Calculated properties

Crystal  Space group  System  Theory  Surface energy per unit area [J m⁻²]
Mg$_2$GaSbN$_4$  No. 121  (102) slab  DFT (r2SCAN)  1.88
Tl$_3$SbS$_3$  No. 160  (01-12) slab  DFT (r2SCAN)  0.16
BaCoN3  C2/m  (001) surface, ending in N over N and Ba  DFT (r2SCAN)  0.35
MgIn$_4$Se$_7$  No. 5  (11-1) slab  DFT (r2SCAN)  0.48